First-principles data

[r²SCAN] BaAgIn6 (P4/mmm): energy above the ground-state hull = 0.0 meV per atom, atomization energy per atom = 2.76 eV per atom, total density of states (TDOS) at E_F = 0.26 per eV per atom, band value of the electronic specific heat coefficient = 4.96 mJ/(mol K²), theoretical density = 6.98 g cm⁻³
[PBEsol+DMFT] Fe3Co2Ni (C2/m), at 9 GPa: electronic specific-heat coefficient γ = 76.32 mJ/(mol K²)
[r²SCAN] BaMg4AuZn2 (R-3m): energy above the ground-state hull = 107 meV per atom, atomization energy per atom = 2.12 eV per atom, total density of states (TDOS) at E_F = 0.44 per eV per atom, band value of the electronic specific heat coefficient = 8.32 mJ/(mol K²), theoretical density = 4.83 g cm⁻³, DFT+SOC formation energy = -0.222 eV per atom
[r2SCAN+rVV10] BiMnSe2Br (Pnma): phonon entropy S_ph(50 K) = 38.0 J/(mol K), phonon entropy S_ph(100 K) = 92.5 J/(mol K), phonon entropy S_ph(200 K) = 168.0 J/(mol K), phonon entropy S_ph(298 K) = 215.5 J/(mol K), phonon entropy S_ph(600 K) = 301.0 J/(mol K), phonon entropy S_ph(1000 K) = 364.5 J/(mol K)
[r²SCAN] LuNiSi2 (lutetium nickel silicide) (Cmcm): energy above the ground-state hull = 0.0 meV per atom, atomization energy per atom = 5.39 eV per atom, total density of states (TDOS) at E_F = 0.31 per eV per atom, band value of the electronic specific heat coefficient = 2.96 mJ/(mol K²), theoretical density = 7.81 g cm⁻³
[r2SCAN+U+rVV10] VBr3 (P-1): phonon entropy S_ph(50 K) = 24.0 J/(mol K), phonon entropy S_ph(100 K) = 61.6 J/(mol K), phonon entropy S_ph(200 K) = 117.6 J/(mol K), phonon entropy S_ph(298 K) = 154.4 J/(mol K), phonon entropy S_ph(600 K) = 222.4 J/(mol K), phonon entropy S_ph(1000 K) = 272.8 J/(mol K) [measured: VBr3 (R-3): standard entropy 142.3 J/(mol K) (298.15 K)]
[r²SCAN] Cu2CrTi3S8 (copper chromium titanium sulfide) (R-3m): energy above the ground-state hull = 2 meV per atom, atomization energy per atom = 4.75 eV per atom, total density of states (TDOS) at E_F = 0.33 per eV per atom, band value of the electronic specific heat coefficient = 11.1 mJ/(mol K²), theoretical density = 3.90 g cm⁻³
[r2SCAN+U] Bi2ZnCoO6 (R3): isochoric molar heat capacity at 50 K = 40 J/(mol K), isochoric molar heat capacity at 100 K = 91 J/(mol K), isochoric molar heat capacity at 200 K = 167 J/(mol K), isochoric molar heat capacity at 298 K = 204 J/(mol K), isochoric molar heat capacity at 600 K = 236 J/(mol K), isochoric molar heat capacity at 1000 K = 244 J/(mol K)
[r²SCAN] Nb-Cr-Co compound NbCrCo (Amm2): energy above the ground-state hull = 121 meV per atom, atomization energy per atom = 4.85 eV per atom, total density of states (TDOS) at E_F = 0.90 per eV per atom, band value of the electronic specific heat coefficient = 6.36 mJ/(mol K²), theoretical density = 8.45 g cm⁻³
[r2SCAN, harmonic] V2FeB2 (P4/mbm): S_vib(298 K, r2SCAN) = 73.5 J/(mol K), largest vibrational wavenumber at the Brillouin-zone centre (r2SCAN, LO shift omitted) = 792 cm-1, largest imaginary phonon frequency (r2SCAN, given as negative, 0 if none) = 0 cm-1, softest optical mode frequency at the Γ point (r2SCAN, negative for an unstable mode) = 230 cm-1, average phonon frequency (r2SCAN) = 406 cm-1, ZPVE (r²SCAN) = 75.5 meV per atom
[r²SCAN] BaIrGa (P63/mmc): energy above the ground-state hull = 61 meV per atom, atomization energy per atom = 4.51 eV per atom, total density of states (TDOS) at E_F = 0.37 per eV per atom, band value of the electronic specific heat coefficient = 2.64 mJ/(mol K²), theoretical density = 8.54 g cm⁻³, DFT+SOC formation energy = -0.482 eV per atom
[PBEsol+DMFT] Mg-Rh-In compound MgRh3In2 (P-3m1): electronic specific-heat coefficient γ = 4.020 mJ/(mol K²)
[r²SCAN] HfZnGe (P4/nmm): energy above the ground-state hull = 53 meV per atom, atomization energy per atom = 4.31 eV per atom, total density of states (TDOS) at E_F = 0.40 per eV per atom, band value of the electronic specific heat coefficient = 2.82 mJ/(mol K²), theoretical density = 10.43 g cm⁻³, DFT+SOC formation energy = -0.411 eV per atom
[r²SCAN] Sc-Pd-In compound ScPd12In3 (P4/mmm): energy above the ground-state hull = 17 meV per atom, atomization energy per atom = 4.35 eV per atom, total density of states (TDOS) at E_F = 0.70 per eV per atom, band value of the electronic specific heat coefficient = 26.2 mJ/(mol K²), theoretical density = 10.87 g cm⁻³
[r2SCAN+rVV10] C6H16Cl2N2 (P21/c): isochoric molar heat capacity at 50 K = 52 J/(mol K), isochoric molar heat capacity at 100 K = 96 J/(mol K), isochoric molar heat capacity at 200 K = 153 J/(mol K), isochoric molar heat capacity at 298 K = 205 J/(mol K), isochoric molar heat capacity at 600 K = 354 J/(mol K), isochoric molar heat capacity at 1000 K = 471 J/(mol K)
[r2SCAN+U] rutile MoO2 (P42/mnm): gravimetric heat capacity (T = 300 K) = 0.452 kJ/(kg K), electronic heat capacity = 0.3 J/(mol K)